Simulation summary

When Mg3FeSi2O8 [P21/c] is calculated with r2SCAN+U, the convex hull distance ΔE_hull is 2 meV/atom and the D_calc is 3.53 g/cm³.
When C10H8Cl3N3OS [P-1, triclinic] is calculated with r2SCAN+rVV10, the convex hull distance ΔE_hull is 373 meV/atom, the atomization energy per atom is 4.67 eV atom⁻¹ and the D_calc is 1.82 g/cm³.
We ran r2SCAN+rVV10 on sodium neodymium actinium selenide (Na3NdAc2Se6) [C2/m, monoclinic] (remark: 4f levels left out) and found that its convex hull distance ΔE_hull is 7 meV/atom, its D_calc is 5.45 g/cm³ and its ΔH_f (incl. SOC) is -1.967 eV atom⁻¹.
We ran r²SCAN on Sr5Ta4O15 [P-3m1] and found that its convex hull distance ΔE_hull is 14 meV/atom, its atomization energy per atom is 6.79 eV atom⁻¹, its D_calc is 7.27 g/cm³ and its ΔH_f (incl. SOC) is -3.312 eV atom⁻¹.
We ran r²SCAN on Ag3NbI2F6 [C2/m, monoclinic] and found that its convex hull distance ΔE_hull is 3 meV/atom, its atomization energy per atom is 3.91 eV atom⁻¹, its D_calc is 5.14 g/cm³ and its ΔH_f (incl. SOC) is -2.002 eV atom⁻¹.
We ran r²SCAN on LaAuOTe [P4/nmm, tetragonal] and found that its convex hull distance ΔE_hull is 105 meV/atom, its atomization energy per atom is 5.10 eV atom⁻¹, its D_calc is 9.01 g/cm³ and its ΔH_f (incl. SOC) is -1.975 eV atom⁻¹.
When SrLaNiTaO6 [Cm, monoclinic] is calculated with r2SCAN+U, the convex hull distance ΔE_hull is 16 meV/atom, the D_calc is 7.40 g/cm³ and the ΔH_f (incl. SOC) is -3.089 eV atom⁻¹.
When TlMnInCl4 [P21/m] is calculated with r2SCAN+U+rVV10, the convex hull distance ΔE_hull is 76 meV/atom, the D_calc is 4.28 g/cm³ and the ΔH_f (incl. SOC) is -1.224 eV atom⁻¹.
When C6H14Cl2N2O2Zn [P-1] is calculated with r2SCAN+rVV10, the convex hull distance ΔE_hull is 249 meV/atom, the atomization energy per atom is 4.00 eV atom⁻¹ and the D_calc is 1.70 g/cm³.
When lanthanum copper indium sulfide (La2CuInS5) [Cmc2_1, orthorhombic] is calculated with r²SCAN, the convex hull distance ΔE_hull is 40 meV/atom, the atomization energy per atom is 4.87 eV atom⁻¹ and the D_calc is 5.29 g/cm³.
When BiRhTeO6 [P-31c, trigonal] is calculated with r²SCAN, the convex hull distance ΔE_hull is 0.0 meV/atom, the atomization energy per atom is 4.16 eV atom⁻¹, the D_calc is 7.52 g/cm³ and the ΔH_f (incl. SOC) is -1.092 eV atom⁻¹.
We ran r²SCAN on Ba2B5O9(OH) [P2_1/c, monoclinic] and found that its convex hull distance ΔE_hull is 0.0 meV/atom, its atomization energy per atom is 6.39 eV atom⁻¹ and its D_calc is 3.85 g/cm³.